crystal & space group & case & method & work function φ [eV] \\
\hline
BaSrAs6 & Cm & (100) surface, ending in 2 As over Sr & r2SCAN+rVV10 & 3.58 \\
Au4PtY5 (110) surface & P4/mmm, no. 123 & 10.0 Å thick & DFT (LDA) & 2.92 \\
Hf2PtAu & - & (001) film, about 13 Å thick (on the ordered crystal's own axes), with Zr for the outermost Hf & v2-sregTM & 3.08 \\
Ti6O & P-31m & (0001) surface & DFT (r2SCAN) & 4.30 \\
BaMgPdAl & R3m & (11-20) surface, 11.2 Å film & HSE12s & 2.97 \\
Y6C5 & C2/m & (001) surface & r2SCAN+rVV10 & 3.57 \\
Rh2V3 (101) surface & I4/mmm, no. 139 & - & DFT (r2SCAN) & 3.98 \\
AgMgSr (100) surface & P4/nmm, no. 129 & 11.3 Å thick & DFT (r2SCAN) & 3.07 \\
TiPdSi & Pnma & (110) surface, 8.0 Å film & DFT (r2SCAN) & 4.06 \\
ZnAu2AgMg2Sc2 (001) surface & P-4m2, no. 115 & top layer a half layer of AgAu, then ScMg & DFT (r2SCAN) & 4.05 \\
YNi6Si6 & P-4b2 & (101) surface, ending in half a plane of Y over Ni3Si3 & DFT (r2SCAN) & 4.15 \\
Al4RhY2Ge2 (100) surface & I4/mmm, no. 139 & 4.2 Å thick & DFT (PBEsol) & 3.94 \\
GaPdZnO4 (110) surface & C2/m, no. 12 & top layer Pd, then Zn & DFT (r2SCAN) & 3.27 \\
CaIrIn4 & Pmma & (211) surface & DFT (r2SCAN) & 4.02 \\
cattierite (CoS2) & - & (100) face & DFT (r2SCAN) & 4.75 \\
GaRh5Sc2B2 (110) surface & P4/mbm, no. 127 & top layer a half layer of Ga, then ScRh2 & DFT (r2SCAN) & 4.19 \\
Pr2Zn6Ge3 & P-62m & (11-21) surface, ending in 4 Zn over Zn & DFT (r2SCAN) & 3.82 \\
IrGa & C2/m & (001) surface & DFT (r2SCAN) & 4.99 \\
SnInTi6 (011) surface & Amm2, no. 38 & top layer TiSn, then Ti & DFT (r2SCAN) & 4.09 \\
VCoAs & Pnma & (001) surface, 10.3 Å film & DFT (LDA) & 4.23 \\
Ti3CuS6 (2-1-13) surface & R-3, no. 148 & - & DFT (r2SCAN) & 5.18 \\
Hf4CN3 (100) surface & Pm-3m, no. 221 & top layer Hf2CN, then Hf2N2 & DFT (r2SCAN) & 2.69 \\
Si2O3S2 & C2/c & (112) surface & DFT (r2SCAN) & 6.98 \\
GaCoMn4 (001) surface & P4_2/mmc, no. 131 & - & DFT (r2SCAN) & 3.72 \\